| crystal | space group | functional | result |
|---|---|---|---|
| Rh3Pd2Ni2 | R3m | MACE-MPA-0 (machine-learned potential) | volume of the unit cell (hexagonal axes, 21 atoms) 288.1 Å³ |
| K3BrI2 | P4/mmm | PET-OMAD-S (machine-learned potential) | volume of the unit cell 212.2 Å³; number of atoms in the cell 6; volume per atom 35.36 Å³ |
| HgZn3S4 | Cm | SevenNet-0 (machine-learned potential) | volume of the unit cell (16 atoms) 349.4 Å³; volume per atom 21.84 Å³ |
| perovskite CaTcO3 | - | PBEsol | volume of the unit cell 226.4 Å³; number of formula units Z 4 |
| CsMgF3 | Pm-3m | vdW-DF-C09 | volume of the unit cell (Z = 1) 73.92 Å³; volume per atom 14.78 Å³ |
| TiPt6Zn | P4/mmm | r2SCAN | volume of the unit cell 119.0 Å³; number of atoms in the cell 8 |
| MgNiAl2 | Fm-3m | PBE | volume of the unit cell 235.7 Å³; number of atoms in the cell 16; volume per atom 14.73 Å³ |
| Al2VO4 | Cmcm | r2SCAN+U | volume of the unit cell (112 atoms) 1075 Å³ |
| HgS | P4_2/mnm | r2SCAN+D3(BJ) | volume of the unit cell 215.0 Å³; number of atoms in the cell 8 |
| PtRh2Co3 | P1 | PET-OMat-S (machine-learned potential) | volume of the unit cell (6 atoms) 77.83 Å³ |
| K2NaNF6 | Fm-3m | PBEsol | volume of the unit cell 510.4 Å³; number of atoms in the cell 40; volume per atom 12.76 Å³ |
| FeRu3Zn12 | Amm2 | PET-OMat-S (machine-learned potential) | volume of the unit cell (32 atoms) 443.7 Å³ |
| Sr2Rh4ZnGe3 | P-4m2 | r2SCAN | volume of the unit cell 186.0 Å³; number of formula units Z 1 |
| W7Fe6B8 | P2/m | PBE | volume of the unit cell 216.1 Å³; number of formula units Z 1; volume per atom 10.29 Å³ |
| SrPbCo4C4 | I422 | r2SCAN+rVV10 | volume of the unit cell 309.7 Å³; number of atoms in the cell 20 |
| NiCuSi2 | P-3m1 | r2SCAN | volume of the unit cell (8 atoms) 97.92 Å³ |
| KTiO3 | P4mm | PBE | volume of the unit cell (5 atoms) 77.44 Å³ |
| SrPd4Ag | F-43m | r2SCAN | volume of the unit cell 442.6 Å³; number of formula units Z 4 |
| Cu2ZnTiS4 | I-42m | vdW-DF-cx | volume of the unit cell (16 atoms) 299.9 Å³ |
| BaSn6Bi2 | C2/m | r2SCAN+rVV10 | volume of the unit cell 565.6 Å³; number of formula units Z 2 |
| NbZr2O6 | P-3m1 | PBEsol | volume of the unit cell 94.68 Å³; number of atoms in the cell 9 |
| RuCoSi4 | R-3m | PBE | volume of the unit cell (hexagonal axes) 251.8 Å³; number of atoms in the cell 18 |
| CsRbHgGeSe4 | I-4 | LDA | volume of the unit cell 497.2 Å³; number of atoms in the cell 16; volume per atom 31.08 Å³ |
| La5Ni2Sn | I4/mcm | r2SCAN | volume of the unit cell 909.4 Å³; number of formula units Z 4 |